Computed values

We ran r2SCAN+rVV10 on orthorhombic zirconium disilicide (010)/rhombohedral bismuth(01-12) and found that its work of separation W_sep is 1.72 J m⁻², its shortest interatomic distance across the interface is 2.80 Å and its junction contact potential is 0.167 eV.

When cubic lithium sulfide (110)/tetragonal copper indium diselenide (110) is calculated with r2SCAN+rVV10, the work of separation W_sep is 1.02 J m⁻², the shortest interatomic distance across the interface is 2.31 Å and the interface dipole potential step ΔV is -1.17 eV.

When Cu3Au(111) in contact with Sc-terminated aluminium diboride-type scandium diboride (11−21) is calculated with r2SCAN+rVV10, the work of separation W_sep is 2.57 J m⁻², the min(W_sep, 2γ_metal) is 2.57 J m⁻², the Young's contact angle is 55 ° and the metal–substrate distance is 1.37 Å.

When cubic gallium antimonide (100)/orthorhombic Ba2PdF6(100) is calculated with r2SCAN+rVV10, the work of separation W_sep is 1.10 J m⁻², the shortest interatomic distance across the interface is 1.94 Å and the interface dipole potential step ΔV is -0.20 eV.

We ran r2SCAN+rVV10 on Fe(110) on SrSnO3(001) (orthorhombic perovskite structure) (remark: the interface didn't stay intact; this method failed a lab check: a work of adhesion's change between two substrates) and found that its work of separation W_sep is 2.66 J m⁻², its min(W_sep, 2γ_metal) is 2.66 J m⁻² and its Young's contact angle is 94 °.

We ran r2SCAN+rVV10 on tetragonal InGaAs2(001) [zincblende (100)]/tetragonal calcium hydride chloride (001) and found that its work of separation W_sep is 0.18 J m⁻², its shortest interatomic distance across the interface is 3.32 Å and its interface dipole potential step ΔV is 0.17 eV.

We ran r2SCAN+rVV10 on P4/mbm V3B2(100) on F-43m AlP(110) (remark: this method failed a lab check: work of separation) and found that its work of separation W_sep is 3.37 J m⁻².

When cubic SrTl(111)/hexagonal lanthanum(0001) is calculated with r2SCAN+rVV10, the work of separation W_sep is 1.61 J m⁻², the shortest interatomic distance across the interface is 3.13 Å and the junction contact potential is 0.17 eV.

We ran r2SCAN+rVV10 on cubic TiRu(110)/cubic Sr3BiN(110) (remark: this method failed a lab check: work of separation) and found that its work of separation W_sep is 1.10 J m⁻².

When rhombohedral PtCoO2(0001)/titanium disilicide (001) (Fddd), fit 2 is calculated with r2SCAN+rVV10, the work of separation W_sep is 6.50 J m⁻², the shortest interatomic distance across the interface is 2.44 Å and the junction contact potential is 1.85 eV.

We ran r2SCAN+rVV10 on cubic zinc telluride (100)/cubic lead titanate (100) and found that its work of separation W_sep is 0.57 J m⁻², its shortest interatomic distance across the interface is 1.99 Å and its interface dipole potential step ΔV is 0.88 eV.

When cubic silver(111)/orthorhombic bismuth tantalate (010) is calculated with r2SCAN+rVV10 (remark: this method failed a lab check: work of separation), the work of separation W_sep is 0.452 J m⁻².

We ran r2SCAN+rVV10 on Rh(001) on MoN(0001) (δ-MoN structure) and found that its work of separation W_sep is 3.94 J m⁻², its min(W_sep, 2γ_metal) is 3.94 J m⁻², its Young's contact angle is 73.8 ° and its metal–substrate distance is 1.30 Å.

When Pm-3m Ti3InN(111) on Pm-3m NdB6(111) is calculated with r2SCAN+rVV10, the work of separation W_sep is 3.71 J m⁻², the shortest interatomic distance across the interface is 2.36 Å and the junction contact potential is 0.47 eV.

When monoclinic Pt3Si(10-1)/orthorhombic molybdenum trioxide (100) is calculated with r2SCAN+rVV10 (remark: this method failed a lab check: work of separation), the work of separation W_sep is 0.91 J m⁻².

When P3121 Te(10-10) on P63/m Si3N4(11-20) is calculated with r2SCAN+rVV10, the work of separation W_sep is 1.38 J m⁻², the shortest interatomic distance across the interface is 2.04 Å and the interface dipole potential step ΔV is -3.12 eV.